First-principles data

formula & symmetry & theory & remark & result \\
\hline
Mo$_2$Te$_3$ & P2$_1$/m & rev-vdW-DF2 & - & cell volume (10 atoms) 258.2 Å³; volume per atom 25.82 Å³ \\
Au$_2$Cs$_4$PSb & Amm2 & TPSS & - & conventional cell volume 631.2 Å³; number of formula units Z 2 \\
BaPb3O4 & Cmmm & DFT-r2SCAN & - & unit cell volume 297.6 Å³; number of atoms in the cell 16 \\
bismuth ferrite & R3m & DFT-PBEsol & - & volume of the unit cell (hexagonal axes, 15 atoms) 175.3 Å³ \\
ScCu$_2$YTe$_4$ & P3m1 & r2SCAN+rVV10 & - & unit-cell volume 213.6 Å³; number of atoms in the cell 8 \\
Zr10Al3As3 & P-62m & SevenNet-0 (machine-learned potential) & - & cell volume (16 atoms) 327.9 Å³ \\
PbCs$_2$I$_2$Br$_2$ & I4/mmm & r2SCAN+rVV10 & - & conventional cell volume (14 atoms) 651.8 Å³ \\
FeSi-type OsSi & P213 & RPBE & - & unit cell volume 111.2 Å³; number of atoms in the cell 8 \\
Mg$_3$O$_2$S & C2/m & r2SCAN+rVV10 & - & cell volume V (Z = 24) 2030 Å³; volume per atom 14.10 Å³ \\
SnGe & P6$_3$mc & DFT-PBE & - & volume of the unit cell (4 atoms) 120.0 Å³; volume per atom 29.99 Å³ \\
TaGa$_2$O$_3$ & Pc & DFT-r2SCAN & - & unit cell volume 1005 Å³; number of atoms in the cell 72 \\
Zr$_3$SeS$_2$ & R32 & PET-OMAD-S (machine-learned potential) & - & cell volume V (hexagonal axes, Z = 3) 323.9 Å³ \\
Nb$_6$Ti$_3$Se & Cmcm & r2SCAN+rVV10 & - & unit cell volume 694.4 Å³; number of formula units Z 4; volume per atom 17.36 Å³ \\
Mg4SnTeSe4 & Cm & DFT-HSE06 & - & conventional cell volume (20 atoms) 586.2 Å³; volume per atom 29.31 Å³ \\
RuO2 & P42/mnm & DFT (LDA) & - & unit cell volume (Z = 2) 60.43 Å³ \\
In3NP2 & P63mc & DFT-r2SCAN & - & unit cell volume (12 atoms) 266.1 Å³ \\
CdMg$_4$Te$_5$ & R3m & DFT-PBEsol & - & conventional cell volume (hexagonal axes) 1007 Å³; number of atoms in the cell 30 \\
HfTe5 & Cmcm & DFT-r2SCAN & - & conventional cell volume 848.4 Å³; number of atoms in the cell 24 \\
Sc3GaO6 & R-3 & PBE0 & - & unit cell volume (hexagonal axes, 60 atoms) 679.8 Å³; volume per atom 11.33 Å³ \\
Zr3TiO8 & C222 & rigid-ion Morse (force field) & - & unit-cell volume 325.3 Å³; number of formula units Z 2 \\
SnHf$_2$S$_4$Te$_2$ & Cm & rVV10 & - & volume of the conventional unit cell 502.2 Å³; number of atoms in the cell 18 \\
tetragonal γ-lithium aluminate & - & SevenNet-0+D3(BJ) (machine-learned potential) & - & cell volume V (Z = 4) 167.8 Å³; volume per atom 10.49 Å³ \\
SnPtCa & F$\bar{4}$3m & DFT-r2SCAN & - & unit cell volume (Z = 4) 292.7 Å³; volume per atom 24.39 Å³ \\
silicon monotelluride & Cm & r2SCAN+rVV10 & - & cell volume V (8 atoms) 246.5 Å³ \\
SnBeAg$_2$S$_4$ & I$\bar{4}$2m & DFT-r2SCAN & - & unit-cell volume (16 atoms) 338.6 Å³; volume per atom 21.16 Å³ \\
RuFeO$_4$ & Cmmm & DFT-r2SCAN & - & volume of the unit cell (12 atoms) 124.1 Å³ \\
WSnO$_5$ & Pmc2$_1$ & PET-OMat-S (machine-learned potential) & doubtful & unit cell volume (14 atoms) 193.1 Å³ \\
NbTaK$_2$O$_6$ & Fm$\bar{3}$m & DFT-PBEsol & - & cell volume 506.8 Å³; number of formula units Z 4 \\
Li3Y3ZrO8 & C222 & DFT-HSE06 & - & unit cell volume 394.2 Å³; number of formula units Z 2 \\
InTc$_2$Hf$_3$ & P4/mmm & DFT-r2SCAN & - & conventional cell volume (Z = 1) 112.5 Å³ \\
antifluorite K2Se & Fm-3m & optB88-vdW & - & volume of the unit cell 445.9 Å³; number of atoms in the cell 12 \\
Ni4Sb & Imma & DFT-r2SCAN & - & conventional cell volume (Z = 4) 246.0 Å³ \\